First-principles data

[r²SCAN+rVV10] Cs2GeCl4 (Pnma), (201) slab: surface energy σ = 0.21 J/m2
[r²SCAN+rVV10] In7AlAs8 (C2), (11-2) surface: surface energy σ = 0.73 J/m2
[MS0] CuFrO (Cmcm), (100) slab, film thickness 9.1 Å (remark: doubtful: it includes the strain energy of another functional's geometry): surface energy σ = 0.22 J/m2
[r²SCAN+rVV10] SnMn2Sr2O8 (C2/m), (110) slab, film thickness 5.2 Å (remark: doubtful: it includes the strain energy of another functional's geometry): surface energy σ = 1.05 J/m2
[r²SCAN+D4] CdSb2Se2S2 (Pnma), (103) slab (remark: may be polar): surface energy σ = 0.33 J/m2
[PET-OMat-S (machine-learned potential)] Ca5PdAg4 (P4/mmm), (101) surface, 7.1 Å film: surface energy σ = 0.61 J/m2
[r2SCAN] tetragonal GeO2, (201) slab: surface energy σ = 1.64 J/m2
[r2SCAN] AgBaO2 (P4/mmm), (101) slab: surface energy σ = 0.76 J/m2
[r2SCAN] BePdSe2 (P42/mmc), (102) surface: surface energy σ = 0.70 J/m2
[HSE06] Cu5Ge (Cmmm), (100) slab, film thickness 5.5 Å (remark: doubtful: it includes the strain energy of another functional's geometry): surface energy σ = 1.30 J/m2
[r2SCAN] In5RhTb (P4/mmm), (112) slab, outermost layer 2 In, subsurface TbRhIn: surface energy σ = 0.91 J/m2
[r2SCAN] Cd2Cu2Ba2S5 (C2/m), (20-3) slab: surface energy σ = 0.37 J/m2